{"compound": "Ho/4H-SiC(000-1) stack", "method": "r2SCAN", "interface energy E_int [J/m²]": 0.78}
{"compound": "La3Sb", "space_group": "Pm-3m, cubic", "method": "r2SCAN+rVV10", "perceptual lightness L*": 84, "CIE a*": -2, "yellowness (b*)": 21, "CIELAB chroma C*": 21}
{"compound": "Zr2TaFe8Al", "space_group": "R3m", "method": "r2SCAN", "DOS at E_F with SOC [per eV per atom]": 0.52, "cohesive energy including spin-orbit coupling [eV atom⁻¹]": 5.10}
{"compound": "Y8PtGa2", "space_group": "C2/m, monoclinic", "method": "r2SCAN", "ΔE_f [eV atom⁻¹]": -0.49}
{"compound": "C10H14CuN2O6Se", "space_group": "P-1, triclinic", "method": "r2SCAN+rVV10", "electron DOS effective mass [m_e]": 22, "N_C (300 K) [cm^-3]": 2.6e+21, "CB1–CB2 separation within the CBM spin channel [eV]": 0.12, "hole density-of-states effective mass [m_e]": 19, "effective density of states for holes at room temperature [cm^-3]": 2.1e+21, "separation of the two highest valence bands in the VBM spin channel [eV]": 0.26}
{"compound": "film of Fm-3m ThN(100) on Pbca ZnAs(001), coincidence cell 2", "method": "r2SCAN+rVV10", "remark": "this method failed a lab check: work of separation", "ideal work of separation (W_sep) [J/m²]": 1.39}
{"compound": "Y6MoO12", "space_group": "R-3", "system": "(11-20) surface, ending in Y over O", "method": "r2SCAN", "calculated band gap at the surface [eV]": 2.63}
{"compound": "ScNiSb", "space_group": "P6_3/mmc, hexagonal", "method": "r2SCAN", "ε_2 at 0.5 eV excluding the intraband (Drude) term": 32, "ε_2 at 0.75 eV excluding the intraband (Drude) term": 32, "ε_2 at 1 eV excluding the intraband (Drude) term": 20, "ε_2 at 1.25 eV excluding the intraband (Drude) term": 19, "ε_2 at 1.5 eV excluding the intraband (Drude) term": 17, "ε_2 at 2 eV excluding the intraband (Drude) term": 15}
{"compound": "Y2SbP", "space_group": "R-3m, rhombohedral", "method": "r2SCAN+rVV10", "elastic tensor component C11 [GPa]": 136, "elastic tensor component C12 [GPa]": 38.9, "elastic tensor component C13 [GPa]": 54.7, "elastic tensor component C33 [GPa]": 130, "elastic tensor component C44 [GPa]": 67.0, "elastic tensor component C14 [GPa]": 19.2}
{"compound": "SmCuAl", "space_group": "P-62m, hexagonal", "method": "r2SCAN", "abs. cross section per particle volume (small sphere in water, 400–700 nm) [μm²/μm³]": 16, "abs. cross section per particle volume (small sphere in water, 700–1350 nm) [μm²/μm³]": 5.2}
{"compound": "Fe2Ni8Ge", "space_group": "C2/m, monoclinic", "method": "r2SCAN", "ΔE_f [eV atom⁻¹]": -0.11}
{"compound": "Mo3WO12", "space_group": "Cm, monoclinic", "system": "+2.4% equibiaxial strain in (001), other strain components zero", "method": "vdW-DF", "strain-induced change in total energy [meV atom⁻¹]": 12.28, "direction-averaged in-plane stress σ_ip (positive for tension) [GPa]": 5.118}
{"compound": "SrMgGa3", "space_group": "I-4m2, tetragonal", "method": "r2SCAN", "reflectance at a wavelength of 450 nm [%]": 58, "reflectance at a wavelength of 550 nm [%]": 58, "reflectance at a wavelength of 633 nm [%]": 57, "reflectance at a wavelength of 650 nm [%]": 56}
{"compound": "CrNiRuRh", "space_group": "Pmmm", "method": "r2SCAN + SOC", "magnetocrystalline anisotropy coefficient [MJ/m³]": 2.74, "magnetocrystalline anisotropy energy [meV per magnetic atom]": 0.29}
{"compound": "Sr2Pd4GaGe3", "space_group": "P-4m2, tetragonal", "method": "r2SCAN", "volume per atom [A^3/atom]": 19.8}
{"compound": "Hf6MnGe2", "space_group": "P-62m", "method": "r2SCAN", "electron occupation of the 4p subshell per germanium atom": 3.1, "centroid of the occupied Ge 4p PDOS (E_F = 0) [eV]": -2.87}
{"compound": "diopside (calcium magnesium metasilicate)", "system": "substitutional N impurity at the O site, at (0.15, 0.02, 0.0), Wyckoff 8f, defect E_form minimized over allowed chemical potentials", "method": "r2SCAN with HSE06 band edges", "formation energy in the +2 charge state with the Fermi level at the valence band maximum [eV]": 0.38, "formation energy in the +1 charge state with the Fermi level at the valence band maximum [eV]": 1.17, "formation energy in the 0 charge state with the Fermi level at the valence band maximum [eV]": 2.23, "formation energy in the -1 charge state with the Fermi level at the valence band maximum [eV]": 4.45}
{"compound": "Cs2CoF6", "space_group": "Fm-3m", "system": "(110) surface, ending in 2 F over Cs2CoF2", "method": "r2SCAN+U", "atom-projected moment m of the Co atoms closest to the surface [μB]": 0.91}
{"compound": "NaInRuH6", "space_group": "P312, trigonal", "method": "LDA", "minimum optical phonon frequency ω_min at the Γ point (imaginary modes negative) [cm⁻¹]": 98.93, "mean clamped-ion dielectric constant": 5.008, "directionally averaged long-wavelength refractive index": 2.238, "Δn (n_e − n_o)": -0.628}
{"compound": "SrGa2O4", "space_group": "P21/m", "method": "r2SCAN", "mass per unit volume [g/cc]": 5.68, "E_compound − E_competing phases [meV atom⁻¹]": 51, "E_coh [eV atom⁻¹]": 5.06}
{"compound": "Tl2FeCl2F2", "space_group": "C2/m, monoclinic", "method": "r2SCAN+U+rVV10", "volume per atom [A^3/atom]": 21.5}
{"compound": "Cd2SbBr", "space_group": "I-42d, tetragonal", "method": "r2SCAN+rVV10", "⟨q_Bader⟩(Cd) [e]": 0.53, "⟨q_Bader⟩(Sb) [e]": -0.46, "⟨q_Bader⟩(Br) [e]": -0.61}
{"compound": "La2Pt4Si3Sb", "space_group": "P-4m2, tetragonal", "method": "r2SCAN", "⟨q_Bader⟩(La) [e]": 1.65, "⟨q_Bader⟩(Pt) [e]": -1.38, "⟨q_Bader⟩(Si) [e]": 0.60, "⟨q_Bader⟩(Sb) [e]": 0.43}
{"compound": "ZrTa2C", "space_group": "Cmmm", "system": "+2% biaxial strain in the (001) plane", "method": "HISS", "minimum optical phonon frequency ω_min at the Γ point (imaginary modes negative) [cm⁻¹]": 129.0}